{"compound": "monoclinic C15H17N3O4S", "space_group": "P21", "method": "r2SCAN+rVV10", "me* (DOS) [m₀]": 21, "NC (300 K) [cm⁻³]": 2.3e+21, "ΔE to next CB [eV]": 0.00, "hole effective mass [m₀]": 11, "density of states effective mass of holes [m₀]": 6.8, "hole effective density of states (Nv) at 300 K [cm⁻³]": 4.5e+20}
{"compound": "rhombohedral Tl3USb3S8", "space_group": "R-3m", "method": "r2SCAN+rVV10", "me* (DOS) [m₀]": 0.22, "NC (300 K) [cm⁻³]": 2.6e+18, "energy of the next same-spin conduction band above the lowest conduction band [eV]": 0.35, "hole effective mass [m₀]": 19, "density of states effective mass of holes [m₀]": 11, "hole effective density of states (Nv) at 300 K [cm⁻³]": 9e+20}
{"compound": "tetragonal Cs4Sr3Br10", "space_group": "I4/mmm", "method": "r2SCAN+rVV10", "me* (DOS) [m₀]": 0.38, "NC (300 K) [cm⁻³]": 6e+18, "ΔE to next CB [eV]": 0.40, "hole effective mass [m₀]": 4.9, "density of states effective mass of holes [m₀]": 5.9, "hole effective density of states (Nv) at 300 K [cm⁻³]": 3.6e+20}
{"compound": "monoclinic TlSbH2F8", "space_group": "C2/m", "method": "r2SCAN+rVV10", "me* (DOS) [m₀]": 0.90, "NC (300 K) [cm⁻³]": 2.2e+19, "ΔE to next CB [eV]": 2.34, "hole effective mass [m₀]": 3.5, "density of states effective mass of holes [m₀]": 7.0, "hole effective density of states (Nv) at 300 K [cm⁻³]": 4.6e+20}
{"compound": "orthorhombic Cs3TaTe2S2", "space_group": "Fmm2", "method": "r2SCAN+rVV10", "me* (DOS) [m₀]": 1.1, "NC (300 K) [cm⁻³]": 3e+19, "ΔE to next CB [eV]": 0.20, "hole effective mass [m₀]": 1.9, "density of states effective mass of holes [m₀]": 4.0, "hole effective density of states (Nv) at 300 K [cm⁻³]": 2e+20}
{"compound": "orthorhombic CuCNH2S2", "space_group": "P212121", "method": "r²SCAN", "me* (DOS) [m₀]": 3.4, "NC (300 K) [cm⁻³]": 1.6e+20, "ΔE to next CB [eV]": 0.17, "hole effective mass [m₀]": 2.7, "density of states effective mass of holes [m₀]": 4.0, "hole effective density of states (Nv) at 300 K [cm⁻³]": 2e+20}
{"compound": "trigonal MgHgS2", "space_group": "P3m1", "method": "r²SCAN", "me* (DOS) [m₀]": 0.15, "NC (300 K) [cm⁻³]": 1.5e+18, "ΔE to next CB [eV]": 4.05, "hole effective mass [m₀]": 1.9, "density of states effective mass of holes [m₀]": 4.1, "hole effective density of states (Nv) at 300 K [cm⁻³]": 2e+20}
{"compound": "tetragonal CsCaSb", "space_group": "P4/nmm", "method": "r2SCAN+rVV10", "me* (DOS) [m₀]": 0.54, "NC (300 K) [cm⁻³]": 9.8e+18, "ΔE to next CB [eV]": 0.15, "hole effective mass [m₀]": 3.3, "density of states effective mass of holes [m₀]": 8.9, "hole effective density of states (Nv) at 300 K [cm⁻³]": 6.6e+20}
{"compound": "cubic LaCo3Cr4O12", "space_group": "Im-3", "method": "r2SCAN+U", "me* (DOS) [m₀]": 24, "NC (300 K) [cm⁻³]": 3e+21, "energy of the next same-spin conduction band above the lowest conduction band [eV]": 0.00, "hole effective mass [m₀]": 3.0, "density of states effective mass of holes [m₀]": 5.9, "hole effective density of states (Nv) at 300 K [cm⁻³]": 3.6e+20}
{"compound": "orthorhombic K2ReOCl5", "space_group": "Pnma", "method": "r2SCAN+rVV10", "me* (DOS) [m₀]": 7.5, "NC (300 K) [cm⁻³]": 5.1e+20, "ΔE to next CB [eV]": 0.00, "hole effective mass [m₀]": 7.5, "density of states effective mass of holes [m₀]": 8.4, "hole effective density of states (Nv) at 300 K [cm⁻³]": 6.1e+20}
{"compound": "SrGeAs2", "space_group": "C2/c", "method": "r2SCAN+rVV10", "me* (DOS) [m₀]": 0.64, "NC (300 K) [cm⁻³]": 1.3e+19, "ΔE to next CB [eV]": 0.00, "hole effective mass [m₀]": 1.2, "density of states effective mass of holes [m₀]": 2.3, "hole effective density of states (Nv) at 300 K [cm⁻³]": 9e+19}
{"compound": "monoclinic Li4RhGeO6", "space_group": "C2", "method": "r²SCAN", "me* (DOS) [m₀]": 21, "NC (300 K) [cm⁻³]": 2.4e+21, "energy of the next same-spin conduction band above the lowest conduction band [eV]": 2.40, "hole effective mass [m₀]": 3.7, "density of states effective mass of holes [m₀]": 3.4, "hole effective density of states (Nv) at 300 K [cm⁻³]": 1.6e+20}
{"compound": "Rb6Cu2O5", "space_group": "Cm", "method": "r²SCAN", "me* (DOS) [m₀]": 8.5, "NC (300 K) [cm⁻³]": 6.2e+20, "energy of the next same-spin conduction band above the lowest conduction band [eV]": 0.01, "energy of the opposite-spin conduction band minimum above the CBM [eV]": 0.70, "hole effective mass [m₀]": 17, "density of states effective mass of holes [m₀]": 10}
{"compound": "orthorhombic C6H11N2O4P", "space_group": "C2221", "method": "r2SCAN+rVV10", "me* (DOS) [m₀]": 4.7, "NC (300 K) [cm⁻³]": 2.6e+20, "ΔE to next CB [eV]": 0.00, "hole effective mass [m₀]": 14, "density of states effective mass of holes [m₀]": 19, "hole effective density of states (Nv) at 300 K [cm⁻³]": 2.1e+21}
{"compound": "monoclinic Tl2MoF5", "space_group": "C2/c", "method": "r2SCAN+U", "me* (DOS) [m₀]": 0.94, "NC (300 K) [cm⁻³]": 2.3e+19, "energy of the next same-spin conduction band above the lowest conduction band [eV]": 0.38, "hole effective mass [m₀]": 10, "density of states effective mass of holes [m₀]": 14, "hole effective density of states (Nv) at 300 K [cm⁻³]": 1.4e+21}
{"compound": "monoclinic C7H5Br2NS", "space_group": "P21/c", "method": "r2SCAN+rVV10", "me* (DOS) [m₀]": 4.0, "NC (300 K) [cm⁻³]": 2e+20, "ΔE to next CB [eV]": 0.00, "hole effective mass [m₀]": 7.2, "density of states effective mass of holes [m₀]": 9.8, "hole effective density of states (Nv) at 300 K [cm⁻³]": 7.7e+20}